Ba3Cu3Si2 (R-3m); r2SCAN; energy above hull 23 meV/atom; cohesive energy 3.68 eV/atom; states at Fermi level 0.42 per eV per atom; unenhanced Sommerfeld coefficient 7.92 mJ/(mol K²); density 5.52 g/cm³
tetragonal SbSc4Te3 (#139); r2SCAN+rVV10; energy above hull 50 meV/atom; cohesive energy 4.67 eV/atom; states at Fermi level 0.58 per eV per atom; unenhanced Sommerfeld coefficient 10.88 mJ/(mol K²); density 5.65 g/cm³; formation energy with spin-orbit coupling -1.267 eV/atom
Ca2Mg3Cd (P63/mmc); r2SCAN; energy above hull 0.0 meV/atom; cohesive energy 1.95 eV/atom; states at Fermi level 0.53 per eV per atom; unenhanced Sommerfeld coefficient 7.44 mJ/(mol K²); density 2.73 g/cm³
cubic IrNiTi6 (#200); PBEsol+DMFT; electronic heat capacity coefficient γ 34.840 mJ/(mol K²)
orthorhombic AlO8RuSr4 (#65); r2SCAN; isochoric heat capacity (50 K) 43 J/(mol K); isochoric heat capacity (100 K) 126 J/(mol K); isochoric heat capacity (200 K) 231 J/(mol K); isochoric heat capacity (298 K) 281 J/(mol K); isochoric heat capacity (600 K) 329 J/(mol K); isochoric heat capacity (1000 K) 342 J/(mol K)
tetragonal Ag2Al4PtRu (#99); PBEsol+DMFT; electronic heat capacity coefficient γ 3.712 mJ/(mol K²)
monoclinic Co3Dy2Si5 (#15); r2SCAN; energy above hull 0.0 meV/atom; states at Fermi level 0.32 per eV per atom; unenhanced Sommerfeld coefficient 7.5 mJ/(mol K²); density 7.33 g/cm³; net moment without 4f moments 0.00 μB per formula unit
hexagonal titanium carbide (TiC) (#194); PBEsol+DMFT; electronic heat capacity coefficient γ 1.502 mJ/(mol K²) [measured: TiC (B1 (NaCl type), Fm-3m): Sommerfeld coefficient 0.51 mJ/(mol K²)]